Calculated properties

At the DFT (PBEsol) level, Al₂InN₃ (space group P6₃mc, no. 186) shows a unit-cell volume (12 atoms) of 144.7 Å³ and a volume per atom of 12.06 Å³.
At the DFT (PBEsol) level, NiCo₂Si₆ (space group P3̄m1, no. 164) shows a unit-cell volume of 114.1 Å³ and a number of atoms in the cell of 9.
At the DFT (PBEsol) level, Au8Ag2InGa (space group C2/m) shows a unit-cell volume (24 atoms) of 411.3 Å³.
According to r2SCAN+rVV10, CuYBaSe₃ (space group Cmcm, no. 63) has a cell volume of 611.0 Å³ and a number of formula units Z of 4.
According to HSE06 hybrid DFT, SnIn₂Se (space group I4̄2d, no. 122) has a cell volume of 530.1 Å³, a number of atoms in the cell of 16 and a volume per atom of 33.13 Å³.
At the r2SCAN+rVV10 level, VAg₃KTe₄ (space group R3m, no. 160) shows a unit cell volume (hexagonal axes) of 839.4 Å³, a number of atoms in the cell of 27 and a volume per atom of 31.09 Å³.
According to DFT (PBEsol), Bi₂LuO₄I (space group P4/mmm, no. 123) has a unit cell volume (Z = 1) of 141.8 Å³.
According to r2SCAN+rVV10, cubic perovskite potassium zinc trifluoride has a unit cell volume (Z = 1) of 65.30 Å³.